Calculated properties

r²SCAN run on Ba4CuSb3O12 (Im-3m) finished: density ρ = 6.90 g cm⁻³
r2SCAN+rVV10 shifted to the HSE06 gap run on monoclinic UAsSe₄ (P2/m) finished: index of refraction along a at a wavelength of 589 nm = 3.28, refractive index n along [010] at λ = 589 nm = 4.25, c-axis refractive index at 589 nm = 4.51
r²SCAN run on tetragonal SmPdSb₂ (P4/nmm) finished: principal EFG component Vzz at the Pd site = 3.08 ×10²¹ V/m², palladium electric field gradient (EFG) asymmetry parameter = 0.00, Pd quadrupolar coupling constant CQ (absolute value) = 49.1 MHz, frequency of the uppermost Pd NQR line = 14.7 MHz
r²SCAN run on orthorhombic ScTi₂NiCu₂Al₃ (Amm2) finished: total magnetic moment per atom = 0.00 μB per atom
r²SCAN run on rhombohedral Sc₂Pt₂Zn₁₅ (R3̄m) finished: real part of the dielectric function at 633 nm = -6.5, imaginary dielectric function ε2(633 nm) = 15
HSE06 + SOC run on monoclinic Zn₂Si₂SbAs₃ (C2), holes finished: Seebeck coefficient (1e+18 cm⁻³ doping, 900 K) = 618 μV K⁻¹, Seebeck coefficient (1e+19 cm⁻³ doping, 900 K) = 422 μV K⁻¹, Seebeck coefficient (1e+20 cm⁻³ doping, 900 K) = 240 μV K⁻¹, Seebeck coefficient (1e+21 cm⁻³ doping, 900 K) = 110 μV K⁻¹
r2SCAN and r2SCAN+rVV10 run on tetragonal Hg₃BeTe₄ (I4̄2m) finished: static dielectric constant ε0 = 19.2
r²SCAN run on rhombohedral Y₃HfAl₈ (R3m) finished: average Bader charge of Y = 1.38 e, average Bader charge of Hf = 0.86 e, average Bader charge of Al = -0.63 e
r2SCAN+rVV10 run on ErBiCl6 (C2) finished: valence-band hole effective mass at an angle of 15° to the reciprocal axis a* = 2.1 m_e, hole band mass in a direction inclined at 15° to [001] = 4.1 m_e, hole effective mass along the b axis = 5.4 m_e
r²SCAN run on MgHgS2 (P3m1) finished: B0 = 59 GPa
r²SCAN run on tetragonal MoRh₆Ga (P4/mmm), +2.4% uniaxial deformation along [100], cell otherwise fixed finished: ⟨dNN⟩ = 2.684 Å, shortest Rh–neighbor distance in the first coordination shell = 2.669 Å, longest Rh–X distance (X = first-shell neighbor) = 2.818 Å
r²SCAN run on Ba3MnN3 (P63/m) finished: electron population outside the atomic regions per formula unit = 0.15